Cu$_2$Si [Immm], (011)-oriented surface, Cu termination above Si by r2SCAN => tensile surface stress averaged over directions 0.2 N/m
D019 Co3Pt [P63/mmc], (10-10) surface, ending in Pt over Co by r2SCAN => tensile surface stress averaged over directions 2.4 N/m
Ba2BiAlS5 [Pnma], (011) surface, ending in BaS over BiS2 by r²SCAN+rVV10 => tensile surface stress averaged over directions 0.1 N/m
Cr$_3$Rh [Pm$\bar{3}$n], (100)-oriented surface, a half-occupied layer of Cr termination above Cr$_2$Rh by r2SCAN => tensile surface stress averaged over directions -0.2 N/m